Calculated properties

formula & symmetry & theory & remark & result \\
\hline
Zr$_{8}$Ga$_{2}$C$_{3}$N$_{3}$ & P$\bar{3}$m1 & r²SCAN & - & plasma frequency 2.75 eV; rms Fermi velocity 4.53 ×10⁵ m/s; resistivity times mean free path 30.4 ×10⁻¹⁶ Ω m²; lowest plasma frequency 1.87 eV; highest plasma frequency 3.10 eV; resistivity times mean free path along best axis 24.5 ×10⁻¹⁶ Ω m² \\
PdNb2Se6 & C2/m & LDA & doubtful: it includes the strain energy of another functional's geometry & formation energy -0.65 eV per atom \\